Calculations on C-type RhP3O9 (space group Cc) with r2SCAN yield an elastic constant (C44) of 57.9 GPa, an elastic constant (C55) of 52.8 GPa, an elastic constant (C66) of 63.3 GPa, an elastic constant (C15) of -21.0 GPa, an elastic constant (C25) of 4.9 GPa and an elastic constant (C35) of 2.3 GPa. With PBEsol, we obtain for Mo substituting for Ru in Ba2MgRuO6 (space group Fm-3m) (1 in 4) (remark: not the ground state) a density of states within about 0.4 eV of the Fermi level of 0.311 states/eV per atom, a spin polarisation near the Fermi level of 64.26 %, a net spin moment of the cell of 5.948 μB and a largest spin moment on one atom of 1.022 μB. Calculations on YInOSe2 (space group P4/nmm) with PBEsol yield an elastic constant C33 of 114.4 GPa, an elastic constant C44 of 21.72 GPa, a Poisson's ratio (Hill average) of 0.310, a longitudinal speed of sound in a polycrystal of 4.489 km/s, a transverse speed of sound in a polycrystal of 2.354 km/s and an elastic Debye temperature of 285.3 K. With r2SCAN, we obtain for Ho2FeC4 (space group Ibam) a states at the Fermi level per eV per atom of its element (Ho 5d) of 0.025, a states at the Fermi level per eV per atom of its element (Fe 3d) of 0.083 and a states at the Fermi level per eV per atom of its element (C 2p) of 0.017. With r2SCAN, we obtain for SrLa8Co2 (space group C2/m) a plasma frequency of 1.95 eV, a rms Fermi velocity of 2.31 ×10⁵ m/s, a resistivity times mean free path of 32.2 ×10⁻¹⁶ Ω m², a lowest plasma frequency of 1.75 eV, a highest plasma frequency of 2.24 eV and a resistivity times mean free path along best axis of 26.1 ×10⁻¹⁶ Ω m². With r2SCAN, we obtain for Rb2PdF6 (space group Fm-3m) a rms displacement along one axis at 0 K (Rb) of 0.054 Å, a rms displacement along one axis at 0 K (Pd) of 0.041 Å and a rms displacement along one axis at 0 K (F) of 0.073 Å. Calculations on a Pd6Au5In(001) slab (space group Immm) (12.5-Å-thick slab) with PBEsol yield a density of states within about 0.2 eV of the Fermi level of 0.498 states/eV per atom. Calculations on Sc12FeIn3 (space group Cmmm) with r2SCAN yield a net magnetic moment of 0.29 μB per atom. Calculations on YCu3Te3 (space group Pnnm) with r2SCAN yield a field gradient Vzz (Y) of -6.04 ×10²¹ V/m² and a field gradient's asymmetry (Y) of 0.06. Calculations on amorphous Si0.92O0.08 (2.261 g/cm3) with r2SCAN+rVV10 (remark: a learned potential made the glass; this method failed its lab check; its conductivities tend to be low) yield a Allen-Feldman thermal conductivity (600 K) of 0.808 W/(m K). Calculations on CaMgAgGa (space group F-43m) with PET-OMAD-S (machine-learned potential) yield a volume of 20.7 Å³ per atom. With r2SCAN+rVV10, we obtain for amorphous silicon-carbon-hydrogen (39 at.% Si, 45 at.% C and 16 at.% H, 2.617 g/cm3) (remark: a learned potential made the glass) a Young's modulus of 254.184 GPa, a mean bond length of 1.898 Å, a formation energy of 0.094 eV/atom and a pressure of -4.109 GPa.